DFT results

r²SCAN+U predicts that trigonal TlCr3O8 (P-3, no. 147) has a nearest neighbours (Cr–O) of 1.61 Å and a nearest neighbours (Tl–O) of 3.04 Å.